Calculated properties

Within PBE+D3(BJ), orthorhombic InAlPAs (Pmm2) is found to have a cell volume (4 atoms) of 96.04 Å³.